| crystal | space group | system | theory | electronic specific-heat coefficient γ [mJ/(mol K²)] |
|---|---|---|---|---|
| VCr2CoRh4 | I4/mmm, #139 | at 1.5 GPa | PBEsol+DMFT | 64.016 |
| MgVN2 | R-3m, #166 | - | PBEsol+DMFT | 10.180 |